Computed values

Within HISS, Mo2AsP (Pmc21) is found to have a cell volume V of 119.2 Å³ and a number of atoms in the cell of 8. NaB3SeO7 (P21/c) was studied in r2SCAN meta-GGA, where its volume of the conventional unit cell equals 611.5 Å³ and its number of atoms in the cell equals 48. ErAuCu4 (F-43m) was studied in CHGNet 0.3.0 (machine-learned potential), where its unit cell volume equals 358.5 Å³ and its number of atoms in the cell equals 24. Within r2SCAN+rVV10, Nb4P3N (P63/mmc) is found to have a cell volume V of 230.6 Å³, a number of formula units Z of 2 and a volume per atom of 14.41 Å³. Within optB88-vdW, β-gallium(II) sulfide (P6_3/mmc) is found to have a unit-cell volume (Z = 4) of 177.7 Å³. Within r2SCAN meta-GGA, In6TeO12 (R-3) is found to have a unit cell volume (hexagonal axes) of 701.7 Å³ and a number of atoms in the cell of 57. Within TM, Rb2GeF4Br2 (I4/mmm) is found to have a unit-cell volume (Z = 2) of 436.8 Å³ and a volume per atom of 24.27 Å³. Within r2SCAN+rVV10, Sr2TiGeO6 (Fm-3m) is found to have a unit cell volume (Z = 4) of 453.6 Å³. Mo5Al (C2/m) was studied in DFT (PBEsol), where its cell volume V (Z = 2) equals 182.1 Å³. Within DFT (PBEsol), HfPt2O6 (P-31m) is found to have a unit cell volume of 101.4 Å³ and a number of formula units Z of 1. Within r2SCAN meta-GGA, PtCu3 (P63/mmc) is found to have a unit-cell volume of 100.3 Å³ and a number of atoms in the cell of 8. ScTi2W2MoC6 (R3m) was studied in r2SCAN meta-GGA, where its unit cell volume (hexagonal axes) equals 375.5 Å³ and its number of atoms in the cell equals 36.